Simulation summary

Formula  Space group  Method  Remark  HfS2–ZrS2 mixing energy (P-3m1 endmembers as reference) [meV per atom]
HfZr2S6  P-31m  r2SCAN+rVV10  doubtful: it includes the strain energy of another functional's geometry  0.668